First-principles data

compound & symmetry & theory & result \\
\hline
nickel trialuminide (NiAl3) & I4/mmm, #139 & PBE & cell volume 114.1 Å³; number of atoms in the cell 8 \\
copper gallium telluride (CuGaTe2) & Fdd2, #43 & PBEsol & cell volume V (32 atoms) 857.6 Å³; volume per atom 26.80 Å³ \\
bismuth oxytelluride (Bi2O2Te) & I4/mmm, #139 & LDA & unit cell volume (Z = 2) 192.8 Å³; volume per atom 19.28 Å³ \\
hexagonal yttrium oxide sulfide & P-3m1, #164 & MACE-MPA-0 (machine-learned potential) & volume of the conventional unit cell (Z = 1) 83.56 Å³ \\
ScF3 & Pm-3m & BLYP & unit-cell volume (4 atoms) 67.97 Å³ \\
LaBiAl2O6 & R32, #155 & r2SCAN+D3(BJ)-ATM & unit cell volume (hexagonal axes, Z = 3) 323.0 Å³; volume per atom 10.77 Å³ \\
M-YTaO4 & C2/c & r2SCAN & conventional cell volume (Z = 4) 294.5 Å³ \\
Al2SnO5 & C2/c, #15 & r2SCAN+rVV10 & unit cell volume (32 atoms) 352.3 Å³ \\
In2AlSb3 & P3m1, #156 & PET-OMat-S (machine-learned potential) & volume of the conventional unit cell (Z = 1) 206.0 Å³ \\
KScZr2O6 & Amm2, #38 & SevenNet-l3i5 (machine-learned potential) & unit cell volume 292.4 Å³; number of formula units Z 2 \\
TiTaRu2 & P4/mmm & PBEsol & cell volume V 59.06 Å³; number of atoms in the cell 4; volume per atom 14.76 Å³ \\
Pb4Se2STe & Cmmm, #65 & revM06 & cell volume 487.1 Å³; number of formula units Z 2; volume per atom 30.44 Å³ \\
RhPdNi2Ge2 & P4mm, #99 & MACE-MPA-0 (machine-learned potential) & conventional cell volume (Z = 1) 81.58 Å³; volume per atom 13.60 Å³ \\
Sc6HfZrO2 & Cm & r2SCAN & conventional cell volume 380.8 Å³; number of formula units Z 2 \\
PtSe & P42/mmc, #131 & r2SCAN+D4 & cell volume V (Z = 2) 85.68 Å³; volume per atom 21.42 Å³ \\
Ti3VC2N2 & Cm & PW91 & cell volume 154.8 Å³; number of formula units Z 2 \\